DFT results

With DFT-r2SCAN, we obtain for Hf4N3 in R3m a nearest-neighbour bond length d(Hf–N) of 2.21 Å.